Computed values

According to r2SCAN+U, Sr2HoCu2GaO7 (space group Ima2) has a total mag. moment w/o 4f contribution of 0.00 μB per formula unit.
According to r2SCAN+U, Er2CuB4O10 (space group P2_1/c) has a total mag. moment w/o 4f contribution of 1 μB per formula unit and a magnetisation excluding the 4f contribution of 0.077 T.
At the r2SCAN+U level, PrNiO3 (space group R-3c) (remark: 4f levels left out) shows a total mag. moment w/o 4f contribution of 1 μB per formula unit, a magnetisation excluding the 4f contribution of 0.21 T and a spin polarization P at EF (%, excl. 4f moments) of 100.
At the r2SCAN level, Er2FeGa8 (space group P4/mmm) shows a total mag. moment w/o 4f contribution of 0.00 μB per formula unit.